DFT results

Calculations on La4PdSeS2 in No. 10 with DFT (PBEsol) yield a volume of 26 Å³/atom.